Simulation summary

Compound & Space group & System & Theory & Result \\
\hline
MnC4H4O4·4H2O & P-1 & - & r²SCAN+SOC & spin-only magnetisation 0.29 T \\
Ni6TiGe4 & P-6m2 & - & DFT-PBEsol & mean atomic volume 12.6 Å3/atom \\
tetragonal terbium orthophosphate (TbPO$_4$) & I4$_1$/amd & Zr dopant on a Tb site (Zr$_\text{Tb}$) & r²SCAN with HSE06 band edges & zero-phonon energy for hole capture at a centre of charge 0 5.13 eV; structural relaxation energy after a defect of charge 0 captures a hole 0.90 eV; avg. phonon energy (h⁺ capture at q = 0) 93 meV; Huang–Rhys factor (lower bound) for hole capture in the 0 charge state 9.7; classical barrier for nonradiative hole capture in charge state 0 4.96 eV; free-to-bound emission peak (radiative hole capture, initial q = 0) 4.23 eV \\
orthorhombic Ba$_2$YInO$_5$ & Cmc2$_1$ & 300 K & DFT-r2SCAN & wavenumber below which modes carry 50% of the heat in a polycrystal with 100 nm grains 75 cm^-1; wavenumber below which modes carry 90% of the heat in a polycrystal with 100 nm grains 205 cm^-1 \\
VFe4 & I4/m & - & DFT-r2SCAN & reflectance trough wavelength 450 nm; reflectance at the dip 51 % \\
chalcopyrite BeSnAs2 & I-42d & O on As's site & r²SCAN with HSE06 band edges & number of unpaired electrons (q = +1) 0.00; number of unpaired electrons (q = 0) 1; number of unpaired electrons (q = -1) 0.00; number of unpaired electrons (q = -2) 1 \\
monoclinic BaSmCl$_5$ & C2/c & - & r²SCAN+rVV10 & VB1–VB2 splitting 0.30 eV \\
orthorhombic Sr$_5$Ag$_2$N & Fmmm & - & r²SCAN+rVV10 & Bader volume averaged over Sr sites 31.3 Å3; Bader volume averaged over Ag sites 46.9 Å3; Bader volume averaged over N sites 21.7 Å3 \\